PBEsol predicts that MgZn4O5 (C2/m) has a minimum optical phonon frequency ω_min at the Γ point (imaginary modes negative) of 122.1 1/cm, a mean electronic dielectric constant ε_∞ of 4.910, a κ_l,avg (300 K) of 6.933 W/mK, a κ_l,avg (300 K, no isotope scattering) of 6.987 W/mK and a mean long-wavelength refractive index of 2.216.

r2SCAN+rVV10 with HSE06 band edges gives a fluorine dopant on a selenium site (FSe) in Ag₂CdGeTe₃Se (Cm) (at the chemical potential limit most favorable to the defect) a formation energy at the VBM for charge state +1 of 1.14 eV and a formation energy at the VBM for charge state -1 of 1.88 eV.

r2SCAN+rVV10 with HSE06 band edges predicts that Fm-3m LaP(100) on I-42d AgAlTe2(101) has a valence band step from AgAlTe₂ to LaP of 0.58 eV and a conduction band step from AgAlTe₂ to LaP of -1.31 eV.

HSEsol gives Sr₃Bi₂Se₆ (R-3m) a calculated energy band gap of 1.25 eV.

r2SCAN gives Ag₂CdSnS₃Se (Cm) an E_f of -0.46 eV atom⁻¹.

r2SCAN+rVV10 gives BaZnOTe (P63mc) an EFG tensor eigenvalue V_zz for Te of -13.2 ×10²¹ V/m² and an EFG asymmetry (Te) of 0.00.

r2SCAN predicts that HgTeO₃ (P-1) has a m*_DOS (electrons) of 1.6 mₑ, a conduction band effective density of states N_c at 300 K of 5.3e+19 cm⁻³, an energy separation between the two lowest conduction bands of 0.26 eV, a hole mass of 1.9 mₑ, a m_dh* of 3.2 mₑ and a 300 K effective density of valence-band states N_V of 1.4e+20 cm⁻³.

OFR2 predicts that W₂Si₃C₅ (P3m1) has an E_f of 0.16 eV atom⁻¹.

r2SCAN+rVV10 with HSE06 band edges gives F-43m ZnS(100) on I-42m Cu2WS4(001) a valence band step from Cu₂WS₄ to ZnS of 1.04 eV and a conduction band step from Cu₂WS₄ to ZnS of 2.15 eV.

PBEsol predicts that InGa2As3 (I-4m2) has an E_f of -0.26 eV atom⁻¹.

r2SCAN gives YCo₃Ni₂ (P6/mmm) an E_f of -0.15 eV atom⁻¹.

PET-OMat-S (machine-learned potential) predicts that D019 WCo₃ (-3% strain along the [0001] axis, no transverse cell relaxation) has a minimum optical phonon frequency ω_min at the Γ point (imaginary modes negative) of 111.0 1/cm.